DFT results

We ran PBEsol on dimanganese nitride (Mn2N) [Pbcn] (ferromagnetic) and found that its mean density of states in a window of roughly ±0.4 eV centred on EF is 0.898 states/eV per atom, its spin polarisation near the Fermi level is 8.64 % and its maximum site-projected spin moment is 1.625 Bohr magnetons. As measured, Mn2N (orthorhombic, Pbcn) has an ordered moment of 1.6 μB (for Mn, 120 K).